DFT results

## Ca₂CuGe₂ [C2/m]
r2SCAN, from the optical spectrum results
free-carrier plasma energy: 3.30 eV

## ErCoGa [Pnma]
r2SCAN, from the optical spectrum results
free-carrier plasma energy: 2.46 eV

## Tm3S4 [Cmmm]
r2SCAN+rVV10, from the optical spectrum results
free-carrier plasma energy: 3.97 eV

## Y3Th2 [R-3m]
r2SCAN, from the optical spectrum results
free-carrier plasma energy: 3.75 eV